Calculated properties

DFT-r2SCAN run on Hf1 Mo1 Si4 Ta4 (No. 83) finished: mean atomic volume = 15.7 Å³ per atom